Crystal & Space group & Method & VB1–VB2 splitting in the spin channel of the VBM [eV] \\
\hline
FeIn(BO$_3$)$_2$ & R-3 & r2SCAN+U & 0.22 \\
InRuO$_4$ & P2$_1$/c & r²SCAN & 0.00 \\